{"compound": "Fe2 Ga2 S5", "space_group": "P-3m1, no. 164", "method": "HSE06 hybrid DFT", "calculated layer band gap [eV]": 2.05}
{"compound": "Ga1 Pt2 Ti1", "space_group": "P63/mmc, no. 194", "method": "DFT (PBEsol)", "lowest optical phonon at the zone centre (negative if imaginary) [cm⁻¹]": 47.14}